Simulation summary

DFT-PBE run on plumbous fluoride (PbF2) [P6_3/mmc, #194] finished: density = 8.59 g/cm³, energy relative to competing phases = 148 meV atom⁻¹, cohesive energy E_c = 3.98 eV per atom [lab value: PbF2 (phase not stated): density 8.24 g/cm³ (293 K, one of two values), cohesive energy 244.2 kcal/mol]
DFT-PBEsol run on ordered Si0.5Sn0.25Ge0.25 [P2_1/m, #11] finished: density = 4.288 g/cm³, avg. NN distance r_NN = 2.432 Å, unit cell dimension a = 7.073 Å, lattice constant b = 4.076 Å, unit-cell parameter c = 13.50 Å, β (conventional cell) = 99.92 deg
DFT-PBE run on Ca5Cu2Cd [I4/mcm, #140] finished: density = 3.15 g/cm³, energy relative to competing phases = -16 meV atom⁻¹, cohesive energy E_c = 2.36 eV per atom, density of states at the Fermi level = 0.67 per eV per atom
r2SCAN+rVV10 run on indium selenochloride (InSeCl) [P-3m1, #164] finished: density = 4.82 g/cm³, cohesive energy E_c = 3.22 eV per atom [lab value: InSeCl (CdCl2 type, R-3m): density 4.52 g/cm³ (experimental density, not X-ray)]
DFT-r2SCAN run on Pb2Ni2F15 [P1] finished: density = 5.44 g/cm³, energy relative to competing phases = 78 meV atom⁻¹, cohesive energy E_c = 3.30 eV per atom
DFT-r2SCAN run on Ti2VRh3As3 [Imm2] finished: density = 7.57 g/cm³, energy relative to competing phases = 53 meV atom⁻¹, cohesive energy E_c = 5.16 eV per atom, density of states at the Fermi level = 0.25 per eV per atom
r2SCAN+U+rVV10 run on FePdCl6 [C2, #5] finished: density = 2.79 g/cm³
r2SCAN+rVV10 run on CsTlF2 [Fm-3m] finished: density = 7.42 g/cm³, energy relative to competing phases = 119 meV atom⁻¹, cohesive energy E_c = 3.51 eV per atom
DFT-r2SCAN run on LaIr2B2 [Fddd, #70] finished: density = 11.80 g/cm³, energy relative to competing phases = -63 meV atom⁻¹, cohesive energy E_c = 6.96 eV per atom, density of states at the Fermi level = 0.41 per eV per atom
DFT-r2SCAN run on fcc palladium monohydride finished: density = 10.34 g/cm³, energy relative to competing phases = 30 meV atom⁻¹, cohesive energy E_c = 3.28 eV per atom, density of states at the Fermi level = 0.22 per eV per atom [lab value: cohesive energy 3.29 eV per atom]
DFT-r2SCAN run on Na2LiSb [P6_3/mmc, #194] finished: density = 2.82 g/cm³, energy relative to competing phases = -4 meV atom⁻¹, cohesive energy E_c = 2.21 eV per atom
DFT-r2SCAN run on Sr2NiH4 [C2/c, #15] finished: density = 3.73 g/cm³, energy relative to competing phases = 31 meV atom⁻¹, cohesive energy E_c = 3.05 eV per atom
r2SCAN+rVV10 run on PbZnCl6 [C2, #5] finished: density = 3.96 g/cm³, energy relative to competing phases = 47 meV atom⁻¹, cohesive energy E_c = 2.67 eV per atom
rev-vdW-DF2 run on Y2PBr2 [P-3m1, #164] finished: density = 4.59 g/cm³, energy relative to competing phases = -73 meV atom⁻¹, density of states at the Fermi level = 0.26 per eV per atom
DFT (LDA) run on Mg2Cu [Pnma, #62] finished: density = 3.39 g/cm³, density of states at the Fermi level = 0.35 per eV per atom
DFT-r2SCAN run on Rb2AuIn [Cmcm, #63] finished: density = 4.82 g/cm³, cohesive energy E_c = 2.04 eV per atom, density of states at the Fermi level = 0.706 per eV per atom
r2SCAN+rVV10 run on magnesium monosulfide (MgS) [F-43m, #216] finished: density = 2.08 g/cm³, energy relative to competing phases = 58 meV atom⁻¹, cohesive energy E_c = 4.09 eV per atom [lab value: MgS (Fm-3m): density 2.68 g/cm³ (pycnometry), cohesive energy 185 kcal/mol (298 K)]
DFT-r2SCAN run on η-phase (Nb3Ni2Si) finished: density = 8.12 g/cm³, energy relative to competing phases = 51 meV atom⁻¹, cohesive energy E_c = 5.97 eV per atom, density of states at the Fermi level = 0.71 per eV per atom
DFT-r2SCAN run on CaZn2AsP [Pnma, #62] finished: density = 4.64 g/cm³, energy relative to competing phases = 85 meV atom⁻¹, cohesive energy E_c = 3.00 eV per atom
r2SCAN+rVV10 run on BaBiAuO2 [Cmcm, #63] finished: density = 8.68 g/cm³, energy relative to competing phases = 142 meV atom⁻¹, cohesive energy E_c = 4.39 eV per atom
r2SCAN+U run on KNiO2 [P3121] finished: density = 3.56 g/cm³
DFT-r2SCAN run on Au2HfCl4F2 [Fmmm, #69] finished: density = 5.42 g/cm³, energy relative to competing phases = 47 meV atom⁻¹, cohesive energy E_c = 4.05 eV per atom
DFT-r2SCAN run on Sc2TcPt [P4/mmm, #123] finished: density = 9.26 g/cm³, energy relative to competing phases = 75 meV atom⁻¹, cohesive energy E_c = 5.77 eV per atom, density of states at the Fermi level = 0.86 per eV per atom
r2SCAN+rVV10 run on Cs2CeAt6 [C2/m, #12] finished: density = 6.25 g/cm³, energy relative to competing phases = -1 meV atom⁻¹
DFT-PBEsol run on LiCdB2 [P-3m1, #164], 2 + 2 superlattice finished: density = 4.836 g/cm³, avg. NN distance r_NN = 2.009 Å, unit-cell parameter c = 6.481 Å, average distance from Cd to its 3 nearest neighbors = 2.415 Å
DFT-r2SCAN run on CeRuSi [P4/nmm, #129] finished: density = 7.31 g/cm³, energy relative to competing phases = 9 meV atom⁻¹, cohesive energy E_c = 5.81 eV per atom, density of states at the Fermi level = 1.00 per eV per atom
DFT-r2SCAN run on SrCu2Si2P2 [Immm, #71] finished: density = 4.17 g/cm³, energy relative to competing phases = 149 meV atom⁻¹, cohesive energy E_c = 4.05 eV per atom, density of states at the Fermi level = 0.20 per eV per atom
r2SCAN+rVV10 run on NiTe4 [I-4m2] finished: density = 5.90 g/cm³, energy relative to competing phases = 193 meV atom⁻¹, cohesive energy E_c = 2.94 eV per atom, density of states at the Fermi level = 0.31 per eV per atom
DFT-r2SCAN run on TlCu2Te2 [I4/mmm] finished: density = 7.79 g/cm³, energy relative to competing phases = -29 meV atom⁻¹, cohesive energy E_c = 3.08 eV per atom, density of states at the Fermi level = 0.33 per eV per atom
r2SCAN+rVV10 run on CuAg3Al8 [P4/mmm, #123] finished: density = 5.34 g/cm³, energy relative to competing phases = 39 meV atom⁻¹, cohesive energy E_c = 3.66 eV per atom, density of states at the Fermi level = 0.32 per eV per atom
r2SCAN+U run on ferberite (ferrous tungstate) finished: density = 7.45 g/cm³, energy relative to competing phases = -83 meV atom⁻¹ [lab value: density 7.5 g/cm³]
DFT-PBEsol run on Mg3S2 [R32, #155] finished: density = 2.204 g/cm³, avg. NN distance r_NN = 2.546 Å, unit cell dimension a = 6.088 Å, unit-cell parameter c = 9.653 Å, mean bond length between the Mg site and its 8 nearest neighbours = 2.971 Å